Computed values

## Bi2 Dy1 I1 O4 (P4/mmm), at 300 K
DFT (r2SCAN) results
cubic-to-harmonic force ratio in percent at classical thermal displacements: 15
percent of heat-carrying phonon scattering due to four-phonon processes: 12
Wigner coherence term as a percentage of total κL: 4

## NiAsO4 (I41md), at 600 K
r2SCAN+U results
cubic-to-harmonic force ratio in percent at classical thermal displacements: 17
percent of heat-carrying phonon scattering due to four-phonon processes: 12
Wigner coherence term as a percentage of total κL: 11

## langasite-type La3Ga5ZrO14, at 600 K
DFT (r2SCAN) results
cubic-to-harmonic force ratio in percent at classical thermal displacements: 23
percent of heat-carrying phonon scattering due to four-phonon processes: 25
Wigner coherence term as a percentage of total κL: 65

## Cd1 Mg2 O3 (Cc), at 300 K
DFT (r2SCAN) results
cubic-to-harmonic force ratio in percent at classical thermal displacements: 20
percent of heat-carrying phonon scattering due to four-phonon processes: 7
Wigner coherence term as a percentage of total κL: 1

## Fe2Pt2O7 (Fd-3m), at 300 K
r2SCAN+U results
cubic-to-harmonic force ratio in percent at classical thermal displacements: 11
percent of heat-carrying phonon scattering due to four-phonon processes: 10
Wigner coherence term as a percentage of total κL: 10

## Ca2 Ga1 O5 Rh1 (Cmc2_1), at 600 K
DFT (r2SCAN) results
cubic-to-harmonic force ratio in percent at classical thermal displacements: 23
percent of heat-carrying phonon scattering due to four-phonon processes: 14
Wigner coherence term as a percentage of total κL: 20

## Sn2 Te5 (C2/m), at 300 K
r2SCAN+rVV10 results
cubic-to-harmonic force ratio in percent at classical thermal displacements: 21
percent of heat-carrying phonon scattering due to four-phonon processes: 15
Wigner coherence term as a percentage of total κL: 9

## CrUSe3 (Pnma), at 600 K
DFT (r2SCAN) results
cubic-to-harmonic force ratio in percent at classical thermal displacements: 27
percent of heat-carrying phonon scattering due to four-phonon processes: 23
Wigner coherence term as a percentage of total κL: 32